First-principles data

[SevenNet-0 (machine-learned potential)] LaGa2Si2 [P-3m1, No. 164], lattice fixed to that of LaAl2Si2: stiffness matrix element C11 = 85.29 GPa, stiffness matrix element C12 = 46.03 GPa, stiffness matrix element C13 = 53.62 GPa, stiffness matrix element C33 = 82.91 GPa, stiffness matrix element C44 = -19.12 GPa
[vdW-DF3-opt2] Re3B [Cmcm] (remark: from a calculation that gave no moduli): stiffness matrix element C11 = 601 GPa, stiffness matrix element C12 = 273 GPa, stiffness matrix element C13 = 268 GPa, stiffness matrix element C33 = 565 GPa, stiffness matrix element C44 = -53.2 GPa, stiffness matrix element C66 = 236 GPa